HSEsol gives LaRhAuGa₂ (space group P4/nmm) a unit cell volume (Z = 2) of 194.3 Å³ and a volume per atom of 19.43 Å³.
DFT (r2SCAN) predicts that HfRhSi₂ (space group Cmcm) has a unit-cell volume (16 atoms) of 250.6 Å³.
PET-OMat-S (machine-learned potential) gives Cd₃Se₂Te (space group P6₃mc) a volume of the unit cell of 383.9 Å³ and a number of atoms in the cell of 12.
MS1 predicts that V₂PdCu (space group P4/mmm) has a conventional cell volume (4 atoms) of 52.16 Å³.
DFT (PBEsol) gives Sc₂TeS₂ (space group Cc) a cell volume V (Z = 4) of 451.8 Å³.
DFT (r2SCAN) predicts that La₂Pt₄Ga₅ (space group Fmmm) has a cell volume V of 852.7 Å³, a number of atoms in the cell of 44 and a volume per atom of 19.38 Å³.
TPSS gives In (space group Fm3̄m) a volume of the conventional unit cell of 104.1 Å³ and a number of atoms in the cell of 4.
DFT (r2SCAN) gives Cu2Au6Al (space group P42/mnm) a volume of the conventional unit cell of 284.9 Å³ and a number of formula units Z of 2.
PBE+D3(BJ) predicts that W3ReS2Se6 (space group Pm) has a conventional cell volume (Z = 1) of 230.6 Å³.
optB88-vdW predicts that NbC (space group P6₃/mmc) has a unit-cell volume of 53.60 Å³ and a number of atoms in the cell of 4.
DFT (r2SCAN) gives Cu₂ZnPbO₄ (space group C2/m) a unit cell volume (Z = 2) of 213.2 Å³.
hybrid DFT (HSE06) predicts that Mn3CuN (space group P-4m2) has a cell volume V of 65.67 Å³ and a number of atoms in the cell of 5.
PBE+D3(BJ) predicts that Ta2ZnS4 (space group P-3m1) has a unit cell volume (7 atoms) of 118.0 Å³.
DFT (r2SCAN) gives Ir₃O₇ (space group P1̄) a unit cell volume of 218.4 Å³ and a number of formula units Z of 2.
optB88-vdW gives HfGeO₄ (space group P2/c) a volume of the conventional unit cell of 151.8 Å³, a number of atoms in the cell of 12 and a volume per atom of 12.65 Å³.
r2SCAN+D3(BJ) predicts that Al2Ga6Te3Se3S2 (space group Pm) has a unit cell volume of 416.7 Å³ and a number of formula units Z of 1.
PET-OMAD-S (machine-learned potential) predicts that Cs₂H₂Te (space group C2/c) has a conventional cell volume (Z = 4) of 663.3 Å³ and a volume per atom of 33.17 Å³.
r2SCAN+rVV10 gives RbAsCl₄ (space group P1̄) a cell volume (Z = 4) of 715.0 Å³ and a volume per atom of 29.79 Å³.
DFT-LDA predicts that Ti3RePt2 (space group P4/mmm) has a unit cell volume of 88.94 Å³ and a number of atoms in the cell of 6.
DFT (PBEsol) predicts that SbNO (space group I2₁2₁2₁) has a unit cell volume (12 atoms) of 238.8 Å³ and a volume per atom of 19.90 Å³.
DFT (PBEsol) gives Fe₂CuAl₃ (space group P4/mmm) a cell volume of 71.96 Å³ and a number of formula units Z of 1.
DFT (r2SCAN) gives Mg3HgS3Te (space group Pmm2) a cell volume of 205.7 Å³, a number of atoms in the cell of 8 and a volume per atom of 25.72 Å³.
DFT (PBEsol) gives Ir₂PbB₂ (space group I4/mmm) a unit-cell volume of 137.3 Å³ and a number of atoms in the cell of 10.
PET-OMAD-S (machine-learned potential) gives WAlO₄ (space group P2₁/c) a unit cell volume (12 atoms) of 121.8 Å³.
DFT-LDA gives CaCl₂ (space group R3̄m) a unit-cell volume (hexagonal axes) of 453.6 Å³ and a number of formula units Z of 6.
DFT (r2SCAN) predicts that FePTe (space group P21/c) has a cell volume of 198.9 Å³ and a number of formula units Z of 4.
DFT-LDA gives CaBi₂Pb (space group P4/mmm) a unit cell volume of 113.9 Å³ and a number of atoms in the cell of 4.
hybrid DFT (HSE06) gives Ta₄W₃ (space group I4/mmm) a unit-cell volume (14 atoms) of 237.2 Å³.
DFT (r2SCAN) predicts that Mn₂Au (space group I4/mmm) has a unit cell volume (6 atoms) of 93.66 Å³ and a volume per atom of 15.61 Å³.
DFT (r2SCAN) predicts that double perovskite Ba₂LuReO₆ has a volume of the unit cell of 573.6 Å³ and a number of atoms in the cell of 40.
AM05 gives CdPbSSe (space group R3m) a unit-cell volume (hexagonal axes) of 291.9 Å³ and a number of atoms in the cell of 12.
PET-OMat-S (machine-learned potential) predicts that VIrGe (space group F4̄3m) has a cell volume (12 atoms) of 199.6 Å³ and a volume per atom of 16.63 Å³.